Calculated properties

[DFT-r2SCAN] CaTaIr (P4/nmm): unit cell volume (6 atoms) = 141.1 Å³
[DFT-r2SCAN] NaBiMgIrO6 (R3): unit-cell volume (hexagonal axes) = 370.2 Å³, number of atoms in the cell = 30
[LAK] TiZn2Sn (P4/mmm): unit cell volume (4 atoms) = 69.57 Å³
[DFT-PBEsol] BaS (barium monosulfide) (P6_3/mmc): unit cell volume = 124.5 Å³, number of formula units Z = 2
[DFT-PBE] Mg6CdZnO8 (C2/m): conventional cell volume = 326.2 Å³, number of formula units Z = 2, volume per atom = 10.20 Å³
[DFT-r2SCAN] InGa2Al2P5 (Imm2): cell volume = 427.9 Å³, number of atoms in the cell = 20
[GFN1-xTB (tight binding)] Ga2AlBP4 (Pm): unit cell volume = 155.7 Å³, number of formula units Z = 1
[DFT-r2SCAN] Ca3Au2 (P4/mbm): volume of the unit cell (Z = 2) = 269.8 Å³, volume per atom = 26.98 Å³
[MACE-MPA-0 (machine-learned potential)] perovskite sodium iron trifluoride: unit cell volume = 257.4 Å³, number of formula units Z = 4, volume per atom = 12.87 Å³
[DFT-HSE06] KRbH2F4 (I422): cell volume V = 240.2 Å³, number of atoms in the cell = 16, volume per atom = 15.01 Å³
[EAM (force field)] Co2Cu4Al (R3m): unit cell volume (hexagonal axes, Z = 3) = 256.7 Å³
[rev-vdW-DF2] LiPd2Sb (Fm-3m): unit-cell volume (16 atoms) = 263.6 Å³
[r²SCAN+rVV10] RhZrTe4 (C2/m): unit cell volume = 673.7 Å³, number of formula units Z = 4
[DFT-r2SCAN] MnNi3Rh4 (Pmma): unit-cell volume = 203.4 Å³, number of formula units Z = 2
[DFT-r2SCAN] GaB2N2P (I-4m2): cell volume (12 atoms) = 115.7 Å³
[HSEsol] Ti2Al (P-62m): cell volume V (Z = 2) = 97.27 Å³